Compound; Symmetry; Case; Functional; V/N [Å^3/atom]
Ba11Ta4V4O31; R-3m, No. 166; -; DFT-r2SCAN; 15.2
TiWCP; R3m, No. 160; -; PET-MAD-S 1.6 (machine-learned potential); 12.7
Cu2HgSiSe4; Pmn21, No. 31; -; DFT-r2SCAN; 22.5
CsAg2VTe4; Pma2, No. 28; -; DFT-PBE; 40.6
LaMnNS; P4/nmm, No. 129; -; r²SCAN+rVV10; 19.6
Ba4TiSnO8; Cmmm, No. 65; -; DFT-r2SCAN; 15.8
GaAlN2; P3m1; +2% biaxial strain in the (0001) plane; PET-OMAD-S (machine-learned potential); 11.3
LiHo2In; Fm-3m; -; DFT-r2SCAN; 25.3
MnSnF4; I41md, No. 109; -; r²SCAN+U+rVV10; 15.6
CsGaF3; Fm-3m, No. 225; -; DFT-r2SCAN; 17.9
EuFe2P2; I4/mmm, No. 139; -; DFT-PBE; 15.3
rock-salt SrTe; Fm-3m; +1% uniaxial strain along [111]; DFT-PBEsol; 36.2